Simulation summary

| Formula | Symmetry | Method | Remark | Bulk over shear modulus | Longitudinal sound speed [km/s] | Transverse sound speed [km/s] | Mean sound speed [km/s] | Debye temperature [K] | Minimum lattice thermal conductivity [W/(m K)] |
|---|---|---|---|---|---|---|---|---|---|
| BaP₃ | C2/m, #12 | r²SCAN | - | 1.78 | 4.58 | 2.60 | 2.89 | 295 | 0.64 |
| DyMg₂Cu₉ | P6₃/mmc, #194 | r²SCAN | metallic, and in good metals electrons carry most of the heat | 2.40 | 4.81 | 2.49 | 2.79 | 343 | 0.93 |
| Na6OsO6 | R-3 | r²SCAN | - | 1.40 | 4.77 | 2.88 | 3.19 | 407 | 1.1 |
| LaMgCu₄ | F-43m, #216 | r²SCAN | metallic, and in good metals electrons carry most of the heat | 2.57 | 4.36 | 2.21 | 2.47 | 289 | 0.75 |